r2SCAN+U gives Cs2UI6 in Fm-3m, No. 225 a mean atomic volume of 48.9 Å³/atom. r²SCAN predicts that Ca2MnRh2 in Immm has a mean atomic volume of 20.6 Å³/atom. r²SCAN gives Y2TiCu6 in P6/mmm, No. 191 a mean atomic volume of 16.5 Å³/atom. GGA-PBEsol gives Hf3Pt2NiSi3 in P3m1, No. 156 a mean atomic volume of 17.5 Å³/atom.